At the PET-OMAD-S (machine-learned potential) level, neutral V_Ti in tetragonal Ti4TaGe3 (space group I4/mcm) (32-atom cell, from the pure elements) shows a formation enthalpy of 2.51 eV. According to r²SCAN+rVV10, RbTaSiS5 (space group P-1) has a bulk modulus K of 26 GPa. At the r²SCAN level, hexagonal Bi(CO3)F (space group P-62m) (remark: has imaginary modes) shows an ε_∞ of 4.17, a refractive index n of 2.04, a birefringence Δn of 0.235, a sub-bandgap reflectance of 0.117, an electronic polarizability of 8.67 Å³ per formula unit and a highest polar LO phonon frequency of 1565 cm^-1. According to r²SCAN, Ba3Ga2Sn2 (space group Immm) (remark: metallic, and in good metals electrons carry most of the heat) has a bulk modulus divided by modulus of rigidity of 1.50, a longitudinal speed of sound of 3.46 km/s, a v_t of 2.05 km/s, an average sound speed v_avg of 2.27 km/s, a Debye characteristic temperature of 207 K and a minimal lattice thermal conductivity (k_min) of 0.39 W/mK.